Calculated properties

With r²SCAN+U, we obtain for Fr4NpF10 (I4/m) a n(Np 6d) per atom summed over filled states of 1.3, a mean energy of the filled neptunium 6d states measured from the valence band edge of -4.64 eV, a n(Np 5f) per atom summed over filled states of 3.3, a mean energy of the filled neptunium 5f states measured from the valence band edge of -2.93 eV, a n(F 2p) per atom summed over filled states of 5.5 and a mean energy of the filled fluorine 2p states measured from the valence band edge of -2.64 eV.
Calculations on NaLiSnBr4 (Imma) with r²SCAN+rVV10 yield an energy above hull (E_hull) of 37 meV atom⁻¹, an energy of cohesion of 3.07 eV/atom, a ρ of 3.78 g cm⁻³ and a heat of formation with spin-orbit effects included of -1.323 eV/atom.
Calculations on C1 Ge1 Ti1 Zr1 (P-6m2, no. 187) with rev-vdW-DF2 yield a ΔE_f of -0.9 eV/atom.
Calculations on langasite-type Sr3Fe3TaSi2O14 with r²SCAN+U yield a Sr c-axis RMS displacement at 298 K of 0.090 Å, a 298 K rms displacement ⟨u_⊥c²⟩^(1/2) of strontium atoms of 0.098 Å, a Fe c-axis RMS displacement at 298 K of 0.081 Å, a 298 K rms displacement ⟨u_⊥c²⟩^(1/2) of iron atoms of 0.088 Å, a Ta c-axis RMS displacement at 298 K of 0.068 Å and a 298 K rms displacement ⟨u_⊥c²⟩^(1/2) of tantalum atoms of 0.087 Å.
With HSEsol, we obtain for orthorhombic BaGe2 a theoretical minimum direct band gap of 1.00 eV, a theoretical E_gap with SO coupling of 0.87 eV, a ρ of 5.34 g cm⁻³ and an E_hull (compound itself excluded from the hull) of -37 meV atom⁻¹. When it is measured, the band gap is 1.0 eV (orthorhombic) and the density is 5.14 g/cm³ (orthorhombic BaSi2 type).
With DFT-HSE06, we obtain for Ag1 Au4 In1 (C2/m, no. 12) (under uniaxial strain of -1.6% in the [001] direction) a theoretical energy band gap of 0.0 eV.
Calculations on As2 Pd1 S3 Sc6 (C2/m, no. 12) with DFT-r2SCAN yield a DOS(E_F) of 0.46 per eV per atom.
Calculations on Cd1 Fe1 O12 P3 Ti1 (R3c, no. 161) with r²SCAN+U yield a ΔE_f of -2.5 eV/atom.